Calculated properties

| Formula | Symmetry | Method | Unit-cell volume [Å³] | Number of atoms in the cell |
|---|---|---|---|---|
| ordered Ge0.25Si0.75C | P-4m2, No. 115 | r2SCAN meta-GGA | 85.69 | 8 |